At the DFT (r2SCAN) level, Ni₄RhBe₄Si (space group P4/m, tetragonal) (partner: Cu(001)) shows a work of adhesion at the interface with Cu(001) calculated with the r2SCAN functional of 3.06 J m⁻² and an adhesion-to-cohesion ratio for contact with copper (001) at the r²SCAN level of 0.88.